Calculated properties

Compound  Space group  Functional  Result
Cu₂VGaO₄  P6̄m2  MACE-MPA-0 (machine-learned potential)  volume of the conventional unit cell 187.3 Å³; number of atoms in the cell 16
K₅Ba₃Bi₄Hf₄O₂₄  P4̄3m  DFT-LDA  unit cell volume (40 atoms) 558.4 Å³
IrCoNiAl₃  P3m1  PET-OMat-S (machine-learned potential)  unit cell volume 75.74 Å³; number of atoms in the cell 6; volume per atom 12.62 Å³
Ba₂GaTaO₆  P6₃mc  DFT (r2SCAN)  cell volume (Z = 4) 538.0 Å³; volume per atom 13.45 Å³
SrNiSn₂  Cmcm  DFT (r2SCAN)  unit cell volume (16 atoms) 389.6 Å³
NbV₃O₁₀  Pm  PET-OMAD-S+D3(BJ) (machine-learned potential)  volume of the conventional unit cell (Z = 1) 156.5 Å³
Ti₄AuTl₃  P4/mmm  DFT (PBEsol)  conventional cell volume 147.4 Å³; number of formula units Z 1
Sr3As2O8  R-3m  r2SCAN+D3(BJ)-ATM  unit cell volume (hexagonal axes) 537.5 Å³; number of formula units Z 3
chalcopyrite LiGaTe₂  I4̄2d  DFT (PBE)  unit cell volume (Z = 4) 491.7 Å³
MnTi3O6  P1  r2SCAN+U  unit cell volume 108.5 Å³; number of formula units Z 1; volume per atom 10.85 Å³
PtPdTe₄  C2/m  DFT (PBEsol)  conventional cell volume (24 atoms) 578.5 Å³
SnSiGe₂  P4̄m2  DFT (r2SCAN)  unit cell volume (4 atoms) 99.10 Å³